{"formula": "Nb₂₆Ti₂AlS₄₈ (0001)", "sg": "P3̄1m, #162", "case": "slab: large", "xc": "the study of adsorption in BEEF-vdW (on RPBE's structures)", "standard deviation of the nitrogen adsorption energy over the BEEF-vdW ensemble [eV]": 0.21}